DFT results

| Formula | Space group | Theory | Remark | Result |
|---|---|---|---|---|
| TiZrBa2O6 | P4/mmm, No. 123 | DFT-PBE | - | volume of the conventional unit cell (10 atoms) 140.9 Å³; volume per atom 14.09 Å³ |
| Fe2CoNi | Pmmm | DFT-r2SCAN | - | volume of the conventional unit cell (8 atoms) 91.60 Å³; volume per atom 11.45 Å³ |
| CsTlIn2Cl4 | P2/m | AM05 | - | volume of the conventional unit cell (Z = 1) 280.6 Å³ |
| FeNaO3 | R-3c, No. 167 | CHGNet 0.3.0 (machine-learned potential) | not the ground state | volume of the conventional unit cell (hexagonal axes, 30 atoms) 328.9 Å³ |
| CoFeMnGe | F-43m, No. 216 | DFT-r2SCAN | - | volume of the conventional unit cell (16 atoms) 182.4 Å³ |
| ScAl4P5 | I-4 | PET-OMat-S (machine-learned potential) | - | volume of the conventional unit cell 439.2 Å³; number of atoms in the cell 20; volume per atom 21.96 Å³ |
| CoSn4 | Ccce | HISS | - | volume of the conventional unit cell (Z = 4) 427.4 Å³ |
| Pb3SnC2Ge2 | P3m1, No. 156 | PET-OMat-S (machine-learned potential) | - | volume of the conventional unit cell 202.2 Å³; number of formula units Z 1 |